| formula | space group | method | result |
|---|---|---|---|
| orthorhombic ZnCuV₂ | #40 | r²SCAN | unit cell volume 208.9 Å³; number of atoms in the cell 16 |
| monoclinic V₂MgO₆ | #12 | GGA-PBEsol | unit cell volume 237.1 Å³; number of formula units Z 2 |
| monoclinic Zr₃Hf₂C₅ | #12 | GGA-PBEsol | unit cell volume 250.4 Å³; number of formula units Z 2 |
| GeHgSeTe | P-6m2 | r2SCAN+rVV10 | unit cell volume (Z = 2) 273.7 Å³; volume per atom 34.21 Å³ |
| tetragonal ZrHoSb | #139 | r2SCAN+rVV10 | unit cell volume 296.5 Å³; number of formula units Z 4 |
| monoclinic Bi₂In₈Rh | #8 | r²SCAN | unit cell volume 578.6 Å³; number of atoms in the cell 22 |
| Sc4SbS4 | I4/m | r²SCAN | unit cell volume 383.4 Å³; number of formula units Z 2; volume per atom 21.30 Å³ |
| PdSnS4 | C2/m | optB86b-vdW | unit cell volume 245.9 Å³; number of atoms in the cell 12 |
| Hf4BN3 | Pm-3m | r²SCAN | unit cell volume (8 atoms) 96.64 Å³ |
| tetragonal NbHf₅B₄ | #83 | r²SCAN | unit cell volume 142.3 Å³; number of formula units Z 1 |
| trigonal AlSrGeH | #156 | PET-OMAD-S (machine-learned potential) | unit cell volume 74.89 Å³; number of atoms in the cell 4 |
| tetragonal TiBaN₂ | #129 | r²SCAN | unit cell volume (Z = 2) 127.7 Å³; volume per atom 15.96 Å³ |
| Sr2FeO4 | I4/mmm | r²SCAN | unit cell volume (Z = 2) 182.4 Å³ |
| AlB2-type HfB₂ | #191 | BEEF-vdW | unit cell volume 29.88 Å³; number of atoms in the cell 3 |
| L12 Rh₃V | - | MACE-MPA-0 (machine-learned potential) | unit cell volume 55.72 Å³; number of atoms in the cell 4 |
| trigonal Sn₂SSe₃ | #156 | r2SCAN+rVV10 | unit cell volume 146.7 Å³; number of formula units Z 1 |